First-principles data

## film of MnGa(001) on AlP(100)
r2SCAN+rVV10 results
remark: this method failed a lab check: work of separation
separation work: 2.56 J m⁻²

## film of Ti2AlC(0001) on Nb2B3(010)
r2SCAN+rVV10 results
separation work: 3.97 J m⁻²
shortest distance across the interface: 2.71 Å
work function of the film minus that of the substrate: 0.549 eV

## film of trigonal Si3N4(10-10) on Cu2ZnSnSe4(001)
r2SCAN+rVV10 results
separation work: 1.61 J m⁻²
shortest distance across the interface: 1.89 Å
interface dipole potential: -0.63 eV

## film of Mg(10-11) on TiTc(110)
r2SCAN+rVV10 results
separation work: 2.59 J m⁻²
shortest distance across the interface: 2.74 Å
work function of the film minus that of the substrate: -0.781 eV

## Pnma YF3(010) on I-42d CuInS2(110)
r2SCAN+rVV10 results
separation work: 0.41 J m⁻²
shortest distance across the interface: 2.12 Å
interface dipole potential: -0.40 eV

## film of Ag(100) on PrScO3(101), fit 3
r2SCAN+rVV10 results
remark: this method failed a lab check: work of separation
separation work: 1.12 J m⁻²

## film of BaMg2P2(0001) on GaP(111)A, fit 3
r2SCAN+rVV10 results
separation work: 1.21 J m⁻²
shortest distance across the interface: 2.56 Å
interface dipole potential: -0.945 eV

## film of Nb2AlC(0001) on CaGeN2(101)
r2SCAN+rVV10 results
remark: this method failed a lab check: work of separation
separation work: 2.76 J m⁻²

## film of cubic ZrO2(110) on K2PdCl4(201)
r2SCAN+rVV10 results
separation work: 0.52 J m⁻²
shortest distance across the interface: 2.59 Å
interface dipole potential: 0.86 eV

## film of Al(100) on BeAl2O4(100)
r2SCAN+rVV10 results
remark: this method failed a lab check: work of separation
separation work: 1.70 J m⁻²

## C2/m Ga2O3(100) on P-4m2 InGaP2(100) [zincblende (110)]
r2SCAN+rVV10 results
separation work: 0.505 J m⁻²
shortest distance across the interface: 2.35 Å
interface dipole potential: 0.323 eV

## Rh(111) on MoN(10−10) (δ-MoN structure)
r2SCAN+rVV10 results
ideal work of separation (W_sep): 3.41 J m⁻²
W_adh (upper limit 2 × metal surface energy): 3.41 J m⁻²
contact angle (CA): 74 °
metal–substrate distance: 1.66 Å

## film of NbRuSb(100) on Si(100), fit 2
r2SCAN+rVV10 results
separation work: 2.61 J m⁻²
shortest distance across the interface: 2.36 Å
interface dipole potential: -0.951 eV

## P21/m HfS3(001) on Fd-3m Lu2Ti2O7(110)
r2SCAN+rVV10 results
separation work: 0.390 J m⁻²
shortest distance across the interface: 2.80 Å
interface dipole potential: -0.409 eV

## P63/mmc Pt2Si3(10-10) on Fm-3m Cu(100), fit 3
r2SCAN+rVV10 results
separation work: 2.66 J m⁻²
shortest distance across the interface: 2.24 Å
work function of the film minus that of the substrate: 0.386 eV

## Nb(110) on TiO2-ended SrTiO3(001) (cubic perovskite structure)
r2SCAN+rVV10 results
remark: this method failed a lab check: a work of adhesion's change between two substrates
ideal work of separation (W_sep): 2.57 J m⁻²
W_adh (upper limit 2 × metal surface energy): 2.57 J m⁻²
contact angle (CA): 88 °

## film of NiSb2(010) on HfO2(011) [Pbca]
r2SCAN+rVV10 results
remark: this method failed a lab check: work of separation
separation work: 0.70 J m⁻²

## film of InBi(001) on bcc W(100)
r2SCAN+rVV10 results
separation work: 3.00 J m⁻²
shortest distance across the interface: 2.82 Å
work function of the film minus that of the substrate: 0.304 eV